Calculated properties

crystal; space group; case; theory; result
Ba2PdP3; No. 14; (010) slab, terminated by P over PdP2; r²SCAN+rVV10; outward displacement of the outermost P atoms relative to the slab centre -0.01 Å
CrPd2Zn6; No. 12; in the unit cell of CrPd2Au6; r2SCAN; magnetic moment 0.47 μ_B/atom